Ag1 O4 V1 Zn1 (space group No. 82) / HSE / conventional cell volume (14 atoms): 219.3 Å³
Mg1 O3 Pt1 (space group No. 161) / r²SCAN / unit cell volume (hexagonal axes, 30 atoms): 315.0 Å³
Ba1 O6 Sr1 Zr2 (space group No. 44) / GGA-PBEsol / volume of the conventional unit cell (20 atoms): 284.9 Å³ / volume per atom: 14.24 Å³
Ca2OS (space group R-3m) / HSEsol / cell volume (hexagonal axes, Z = 3): 211.0 Å³
YTeBr (space group Pmmn) / r2SCAN+D4 / unit cell volume (6 atoms): 211.2 Å³
As4 Ba3 Bi1 (space group No. 71) / GGA-PBEsol / unit cell volume: 523.2 Å³ / number of atoms in the cell: 16
Cu2SnSiAs4 (space group I-42m) / GGA-PBEsol / volume of the unit cell: 346.4 Å³ / number of atoms in the cell: 16 / volume per atom: 21.65 Å³
Ga2Al3BSb2As4 (space group Cm) / GGA-PBEsol / cell volume: 555.4 Å³ / number of formula units Z: 2
In5N2As3 (space group C2) / GGA-PBEsol / volume of the unit cell: 441.7 Å³ / number of atoms in the cell: 20
Ag2 Ca1 Ge1 S4 (space group No. 23) / r²SCAN / unit-cell volume (16 atoms): 350.1 Å³ / volume per atom: 21.88 Å³
Sr2CdPBi (space group P4/mmm) / GGA-PBEsol / cell volume V: 161.4 Å³ / number of atoms in the cell: 5
BaSr3CaO5 (space group I4mm) / r2SCAN+rVV10 / volume of the unit cell (20 atoms): 345.6 Å³ / volume per atom: 17.28 Å³
CdCl2-type NiI2 (space group R-3m) / GGA-PBE / volume of the conventional unit cell (hexagonal axes): 295.2 Å³ / number of atoms in the cell: 9 / volume per atom: 32.80 Å³
Co2 La5 Te1 (space group No. 140) / r²SCAN / unit cell volume (32 atoms): 898.9 Å³
Ag1 Ba1 S2 Sc1 Se1 (space group No. 63) / r²SCAN / unit cell volume (Z = 4): 576.6 Å³
CsCl-type RuAl / RPBE / unit cell volume (2 atoms): 27.56 Å³
Sr2Ni4InSn3 (space group P-4m2) / r²SCAN / unit cell volume (10 atoms): 207.6 Å³ / volume per atom: 20.76 Å³
Ba7Sr8MoO16 (space group C2/m) / r²SCAN / unit-cell volume: 1197 Å³ / number of atoms in the cell: 64
Mo1 Nb5 (space group No. 123) / MACE-MPA-0 (machine-learned potential) / unit cell volume: 106.5 Å³ / number of atoms in the cell: 6 / volume per atom: 17.75 Å³
As1 Pd2 Te1 (space group No. 187) / HSE / cell volume: 77.49 Å³ / number of formula units Z: 1 / volume per atom: 19.37 Å³
Au / WC / unit cell volume (4 atoms): 69.63 Å³
Y2Rh3B3C2 (space group P4/nmm) / r2SCAN+rVV10 / unit cell volume: 251.4 Å³ / number of formula units Z: 2
Cd3 Hg1 S3 Te1 (space group No. 7) / PET-OMat-S (machine-learned potential) / volume of the unit cell: 458.3 Å³ / number of atoms in the cell: 16
Nb / r²SCAN / unit cell volume (2 atoms): 36.05 Å³